Hf(Se2O5)(SeO4) in Cc by r²SCAN shifted to the HSE06 gap => refractive index at long wavelengths 1.81, electronic permittivity 3.27, refractive index at 589 nm 1.84, birefringence at long wavelengths 0.038, birefringence at 589 nm 0.043, Abbe number 35
K2LiPu3O12 in R-3m by r²SCAN shifted to the HSE06 gap => refractive index at long wavelengths 2.17, electronic permittivity 4.72, refractive index at 589 nm 2.36, birefringence at long wavelengths 0.195, birefringence at 589 nm 0.365, onset of direct absorption at 1 per μm 2.83 eV
C5H9LiO2 in P2_1/c, No. 14 by r²SCAN+rVV10 shifted to the HSE06 gap => refractive index at long wavelengths 1.54, electronic permittivity 2.36, refractive index at 589 nm 1.55, birefringence at long wavelengths 0.069, birefringence at 589 nm 0.073, Abbe number 68
TiP2S6 in R3 by r²SCAN+rVV10 shifted to the HSE06 gap => refractive index at long wavelengths 2.74, electronic permittivity 7.53, refractive index at 589 nm 3.39, birefringence at long wavelengths 0.309, birefringence at 589 nm 0.500, onset of direct absorption at 1 per μm 2.21 eV
Pu3PaCs3Se8 in R-3m, No. 166 by r²SCAN+rVV10 shifted to the HSE06 gap => refractive index at long wavelengths 2.25, electronic permittivity 5.06, refractive index at 589 nm 2.23, birefringence at long wavelengths 0.261, birefringence at 589 nm 0.114, onset of direct absorption at 1 per μm 1.84 eV
CrPbCsF6 in Imma, No. 74 by r²SCAN+U shifted to the HSE06 gap => refractive index at long wavelengths 1.60, electronic permittivity 2.55, refractive index at 589 nm 1.61, birefringence at long wavelengths 0.031, birefringence at 589 nm 0.034, Abbe number 51
MnCs2P2Se6 in P2_1/c, No. 14 by r²SCAN+rVV10 shifted to the HSE06 gap => refractive index at long wavelengths 2.27, electronic permittivity 5.16, refractive index at 589 nm 2.40, birefringence at long wavelengths 0.224, birefringence at 589 nm 0.270, onset of direct absorption at 1 per μm 2.80 eV
Fe2TlCl8 in C2/m, No. 12 by r²SCAN+U+rVV10 shifted to the HSE06 gap => refractive index at long wavelengths 2.14, electronic permittivity 4.59, refractive index at 589 nm 2.83, birefringence at long wavelengths 0.379, birefringence at 589 nm 1.358, onset of direct absorption at 1 per μm 1.14 eV
ZnRb4Sb2 in R-3m, No. 166 by r²SCAN+rVV10 shifted to the HSE06 gap => refractive index at long wavelengths 2.32, electronic permittivity 5.37, refractive index at 589 nm 2.93, birefringence at long wavelengths 0.520, birefringence at 589 nm 0.938, onset of direct absorption at 1 per μm 2.11 eV
Ba4N2HCl in R-3m, No. 166 by r²SCAN+rVV10 shifted to the HSE06 gap => refractive index at long wavelengths 2.28, electronic permittivity 5.19, refractive index at 589 nm 2.54, birefringence at long wavelengths 0.009, birefringence at 589 nm 0.021, onset of direct absorption at 1 per μm 2.30 eV
K2Rh2GeO6 in C2/m by r²SCAN shifted to the HSE06 gap => refractive index at long wavelengths 2.06, electronic permittivity 4.23, refractive index at 589 nm 2.12, birefringence at long wavelengths 0.246, birefringence at 589 nm 0.281, Abbe number 24
CrY6O12 in R-3, No. 148 by r²SCAN shifted to the HSE06 gap => refractive index at long wavelengths 2.42, electronic permittivity 5.84, refractive index at 589 nm 2.80, birefringence at long wavelengths 0.022, birefringence at 589 nm 0.286, onset of direct absorption at 1 per μm 1.93 eV
CoZnAc2O6 in R-3, No. 148 by r²SCAN+U shifted to the HSE06 gap => refractive index at long wavelengths 2.51, electronic permittivity 6.31, refractive index at 589 nm 2.78, birefringence at long wavelengths 0.007, birefringence at 589 nm 0.017, onset of direct absorption at 1 per μm 2.76 eV
OsNa4H6 in R-3c, No. 167 by r²SCAN shifted to the HSE06 gap => refractive index at long wavelengths 1.88, electronic permittivity 3.52, refractive index at 589 nm 1.94, birefringence at long wavelengths 0.017, birefringence at 589 nm 0.021, Abbe number 18
Ba3Li4As4 in Immm, No. 71 by r²SCAN shifted to the HSE06 gap => refractive index at long wavelengths 2.88, electronic permittivity 8.29, refractive index at 589 nm 3.16, birefringence at long wavelengths 0.118, birefringence at 589 nm 0.221, onset of direct absorption at 1 per μm 1.57 eV
Fr2B12H12 in Fm-3, No. 202 by r²SCAN shifted to the HSE06 gap => refractive index at long wavelengths 1.66, electronic permittivity 2.77, refractive index at 589 nm 1.69, Abbe number 42, onset of direct absorption at 1 per μm 6.88 eV, calculated onset above band gap 0.65 eV